When the thallium dysprosium sulfide TlDyS2 (space group R-3m, No. 166) is calculated with r2SCAN+rVV10 and r2SCAN, the Fröhlich polaron constant α of conduction electrons is 2.61, the electron polaron stabilization energy is 77 meV, the conduction-band polaron mass is 2.1 m₀, the dimensionless Fröhlich hole–phonon coupling constant is 1.41, the polaron binding energy for holes is 41 meV and the polaron-renormalised hole mass is 0.45 m₀.

We ran r²SCAN on the Pt-Au compound PtAu2 (space group R-3m, No. 166) and found that its ε2 at 3 eV excluding the intraband (Drude) term is 9.2 and its ε2 at 5 eV excluding the intraband (Drude) term is 5.1.

When the Ag-Pt compound AgPt (space group P4/nmm, No. 129) (same cell size and shape as RuPt) is calculated with r²SCAN, the density of states within about 0.2 eV of the Fermi energy is 0.702 states/eV per atom and the mean carrier speed at the Fermi energy is 4.959 10⁵ m/s.

We ran HISS on a W_Ta center in zirconium tantalum silicide Zr3TaSi2 (space group Fmm2, No. 42) (1/6 substitution) and found that its density of states within about 0.4 eV of the Fermi energy is 0.347 states/eV per atom.

When the (110) surface of NaSn2I3Br2 (space group Cmcm) is calculated with r²SCAN, the surface ionization potential (IP) is 6.07 eV.

When the gadolinium tin oxide Gd5Sn3O (space group P63/mcm, No. 193) is calculated with r²SCAN, the maximum local spin magnetic moment μ_spin within a sphere is 7.31 μ_B and the relative energy of the lowest-lying non-altermagnetic spin structure (lowest altermagnet taken as zero) is -30 meV per magnetic atom.

When ordered Hg0.25Zn0.75Se0.5Te0.5 (space group R3m, No. 160) is calculated with PBEsol, the Voigt–Reuss–Hill shear modulus is 20.42 GPa, the polycrystalline Young's modulus (Hill) is 54.17 GPa, the elastic tensor component C11 is 80.87 GPa, the elastic tensor component C12 is 36.18 GPa and the elastic tensor component C13 is 34.27 GPa.

We ran r²SCAN on the strontium palladium telluride SrPdTe (space group I41md, No. 109) and found that its wavenumber of the lowest-lying optical phonon at the Brillouin zone centre (negative if imaginary) is 44.75 1/cm.

When Heusler Fe2VAl is calculated with HSE06, the calculated min. direct gap is 1.37 eV.

When Ca2YNi6Zn9 (space group P6/mmm) is calculated with r²SCAN, the Ca-site Vzz is -1.51 ×10²¹ V/m², the electric field gradient asymmetry η at the calcium nucleus is 0.00, the absolute value of the nuclear quadrupole coupling constant of calcium is 1.49 MHz, the highest NQR transition frequency for Ca is 0.319 MHz, the Y-site Vzz is 9.27 ×10²¹ V/m² and the electric field gradient asymmetry η at the yttrium nucleus is 0.00.

When KMn(SO4)2 (space group C2/m) is calculated with r2SCAN+U shifted to the HSE06 gap, the refractive index at 589 nm in a direction 24° from the a axis is 1.59, the 589 nm refractive index for polarization 29° off the c-axis is 1.79 and the RI at 589 nm (vibration direction 20° from b) is 1.81.

We ran r2SCAN with HSE06 band edges on an Yb_Mg center in magnesium metasilicate ilmenite and found that its ZPL (h⁺ capture at q = 0) is 4.67 eV, its reorganization energy for hole capture by the q = 0 defect is 1.00 eV, its mean phonon energy Eph for capture of a hole by the 0 charge state is 91 meV, its Huang–Rhys factor S (lower bound, hole capture, q = 0) is 11.1, its classical activation barrier to radiationless hole capture at a centre of charge 0 is 3.35 eV and its peak photon energy emitted if hole capture by the 0 charge state is radiative is 3.67 eV.

When Al5 As2 N2 P1 (space group R3m, No. 160) (R3m ordering, 40% unlike pairs) is calculated with r²SCAN, the energy measured from that of the R3m ordering with an unlike-pair fraction of 20% is -0.062 meV atom⁻¹.

We ran r²SCAN on Ce2 N2 Se1 (space group P-3m1, No. 164) (absolute temperature 300 K) and found that its phonon frequency below which 50% of the heat is carried is 77 1/cm and its phonon frequency below which 90% of the heat is carried is 125 1/cm.

We ran r²SCAN on the Zr-Zn-Al compound Zr6ZnAl (space group P4/mmm, No. 123) and found that its 4d-projected electron count per Zr site in the occupied bands is 3.2, its mean energy of the filled zirconium 4d states measured from the Fermi level is -1.42 eV, its 3d-projected electron count per Zn site in the occupied bands is 9.9, its mean energy of the filled zinc 3d states measured from the Fermi level is -6.79 eV, its 3p-projected electron count per Al site in the occupied bands is 2.5 and its mean energy of the filled aluminum 3p states measured from the Fermi level is -2.15 eV.

When NaAgBiSnO6 (space group C2) is calculated with r²SCAN, the maximum local magnetic moment is 0.32 μ_B, the spontaneous magnetization is 0.00 T and the energy advantage of parallel spin alignment over the best alternative arrangement is -37.7 meV per magnetic atom.

When Br4 Cs2 O2 Pu1 (space group P21/c, No. 14) is calculated with r2SCAN+U, the plutonium site moment is 1.66 μ_B and the oxygen site moment is -0.11 μ_B.

When Ga1 Hg1 Sb1 Te1 (space group R3m, No. 160) is calculated with r2SCAN+rVV10, the mean phonon frequency ⟨ω⟩ for Hg atoms is 63 1/cm, the mean phonon frequency ⟨ω⟩ for Ga atoms is 157 1/cm, the mean phonon frequency ⟨ω⟩ for Sb atoms is 125 1/cm and the mean phonon frequency ⟨ω⟩ for Te atoms is 112 1/cm.

When the Pd-Zn-Al compound Pd3Zn2Al (space group Cmmm, No. 65) (same cell size and shape as Cu3Zn2Al) is calculated with PBEsol, the wavenumber of the lowest-lying optical phonon at the Brillouin zone centre (negative if imaginary) is 69.76 1/cm.

When the AuIn2 (111)/monolayer arsenene junction is calculated with r2SCAN+rVV10 with HSE06 band edges (remark: this method failed a lab check: a barrier's change between two contacts, against spectra), the electron Schottky barrier is 0.689 eV and the hole Schottky barrier is 1.416 eV.

When the yttrium silver germanide Y2AgGe (space group Amm2, No. 38) is calculated with PBEsol, the mean atomic volume is 23.3 Å^3/atom.

When an Ag_i center in glassy SiN1.333 (arithmetic mean over sites) is calculated with r²SCAN (remark: the same calculation in HSE06 failed its lab check in oxides; a learned potential made the glass), the (+2/+1) CTL above the VBM is -0.48 eV, the (+1/0) CTL above the VBM is 2.02 eV, the (0/-1) CTL above the VBM is 1.67 eV and the (+1/-1) CTL above the VBM is 1.84 eV.

We ran r²SCAN on the Sr-Pd-Pt-In compound Sr2PdPtIn4 (space group Amm2, No. 38) and found that its elastic tensor component C11 is 89.3 GPa, its elastic tensor component C12 is 59.9 GPa, its elastic tensor component C13 is 32.0 GPa, its elastic tensor component C22 is 109 GPa, its elastic tensor component C23 is 41.7 GPa and its elastic tensor component C33 is 64.4 GPa.

When valence-band holes in indium molybdenum selenide InMo3Se3 (space group P63/m, No. 176) is calculated with r2SCAN with spin–orbit coupling (remark: The undoped crystal's own electrons and holes change the coefficient by 10 μV/K or more up to 10²⁰ per cm³ at 300 K, up to 10²⁰ at 600 K and up to 10²⁰ at 900 K, and the second set's often at heavier doping and lower temperature too. Those values, of which some even have their sign reversed, hang on the overlap, and on giving electrons and holes the same relaxation time. r2SCAN can close a real gap. HSE06 gives these bands no gap), the thermoelectric power (TEP) at 600 K with doping of 1e+21 per cubic centimetre is -18 μV K⁻¹.

When As1 Mg1 P1 Sn1 (space group Cc, No. 9) is calculated with r2SCAN and r2SCAN+rVV10, the highest linear electro-optical (Pockels) coefficient is 3.83 pm/V, the largest product of the cubed refractive index and the Pockels coefficient is 100 pm/V and the maximum electro-optic figure of merit n³r/ε (ε along the field) is 8.92 pm/V.

When the (211) facet of barium copper selenide BaCu3Se3 (space group Pm-3n, No. 223) is calculated with r²SCAN, the workfunction is 4.59 eV.

We ran r²SCAN on the calcium uranium nitride Ca2UN3 (space group Immm, No. 71) and found that its U–N nearest-neighbor distance is 2.27 Å and its Ca–N nearest-neighbor distance is 2.43 Å.

We ran WC on the (010) surface of Ta5Cr (space group Cmmm) (13.6 Å film) and found that its density of states within about 0.2 eV of the Fermi energy is 1.250 states/eV per atom.

When the V-Re-Co compound V2ReCo (space group P4/mmm, No. 123) (partner: MgO(001)) is calculated with r²SCAN, the work of adhesion to the (001) face of MgO calculated with the r²SCAN meta-GGA is 2.18 J/m² and the W_adh/(2γ_film) on MgO(001) calculated with r²SCAN is 0.38.

When AgZn2BO4 (space group I-42m) is calculated with HSE06, the calculated min. direct gap is 3.11 eV and the calculated Eg (with SOC) is 2.10 eV.

We ran r2SCAN+rVV10 on the Zr-Ti-V-Ir compound ZrTiV3Ir (space group R3m, No. 160) and found that its mean atomic volume is 15.6 Å^3/atom.

When the Ca-La-Co compound Ca2La2Co (space group P4/mmm, No. 123) is calculated with r²SCAN, the bulk modulus is 30 GPa.